r2SCAN meta-GGA predicts that a complex of W on the Hf site and Lu on the Hf site in monoclinic hafnium oxide [P2_1/c, #14] has a lowest energy found relative to the nearest pair (charge +1, 4.54 Å apart) of 0.26 eV.
r2SCAN meta-GGA gives B on C's site next to P on Si's site in 3C-SiC [F-43m] a lowest energy found relative to the nearest pair (charge 0, 3.61 Å apart) of 0.85 eV.
r2SCAN meta-GGA gives Si on Al's site next to a vacancy of Al in wurtzite AlN [P63mc] a lowest energy found relative to the nearest pair (charge -2, 4.37 Å apart) of 0.56 eV.